Calculated properties

Formula & Symmetry & Method & Sunlight absorbed by an opaque piece [%] & Daylight through a 10 nm film [%] & Width of hyperbolic range [eV] & Mean interband ε2 from 800 to 2500 nm \\
\hline
CuCoSe6 & No. 2 & r2SCAN meta-GGA & 58 & 32 & 0.00 & 15 \\
SrP3 & No. 12 & r2SCAN meta-GGA & 67 & 48 & 0.00 & 1.3 \\
Y3In3TiS8 & R-3m & r2SCAN+rVV10 & 71 & 69 & 0.00 & 4.4 \\
Ba3Zn2As2P2 & No. 12 & r2SCAN+rVV10 & 67 & 41 & 0.14 & 1.1 \\
Hg4Te3S & No. 115 & r2SCAN+rVV10 & 66 & 42 & 0.00 & 4.6 \\
AgBr2 & C2/m & r2SCAN+rVV10 & 62 & 77 & 1.08 & 3.3 \\